Calculated properties

| formula | space group | method | result |
|---|---|---|---|
| tetragonal AlCu4ScTiZn | P4/mmm | r2SCAN | orbital-resolved DOS at E_F for Sc 3d (eV⁻¹ per Sc atom) 0.81; orbital-resolved DOS at E_F for Ti 3d (eV⁻¹ per Ti atom) 1.13; orbital-resolved DOS at E_F for Cu 3d (eV⁻¹ per Cu atom) 0.11; orbital-resolved DOS at E_F for Zn 3d (eV⁻¹ per Zn atom) 0.008; orbital-resolved DOS at E_F for Al 3p (eV⁻¹ per Al atom) 0.24 |
| orthorhombic AsCaNaO4 | Pnma | HSE06 | calculated band gap 5.71 eV |